compound	space group	case	method	⟨δ⟩ relative to CaSnO₃ or SnO₂ [mm/s]
YNb₆Sn₆	Immm	119Sn Mössbauer effect	r2SCAN	1.80
YV6Sn6	P6/mmm	119Sn Mössbauer spectrum	r2SCAN	1.79
Sr₃Ca₄Sn₃N₂	Cmmm	119Sn Mössbauer effect	r2SCAN	1.94
Sn5Bi	P6/mmm	119Sn Mössbauer spectrum	r2SCAN	2.65
La₂Sn₅	Cmmm	119Sn Mössbauer effect	r2SCAN	2.39
La₂Sn₃	P1̄	119Sn Mössbauer effect	r2SCAN	2.11
SrMg₂Sn₄	C2/c	119Sn Mössbauer effect	r2SCAN	2.29
K₂Mg₅Sn₃	I4/mmm	119Sn Mössbauer effect	r2SCAN	1.98
Ba₂MnPt₃Sn₄	P4̄m2	119Sn Mössbauer effect	r2SCAN	1.82
Cs2Sn3Br8	C2/m	119Sn Mössbauer spectrum	r²SCAN+rVV10	4.08